Calculated properties

With PBE0, we obtain for wurtzite CdSe (space group P63mc) (remark: of the electrons alone, at long wavelengths) a n of 2.43 and a refractive index anisotropy (Δn) of 0.0154. Experimentally, it has a refractive index of 2.5 (single crystal, at 10000 nm) and a size of the birefringence of 0.0195 (single crystal, at 2600 nm). Calculations on orthorhombic GeS (crystal structure from r2SCAN with D4 dispersion) with DFT-r2SCAN (remark: of the electrons alone, at long wavelengths) yield a n of 3.21 and a refractive index anisotropy (Δn) of 0.117. Experimentally, it has a refractive index of 3.5 (single crystal, 298 K, zero-frequency limit, electronic part only).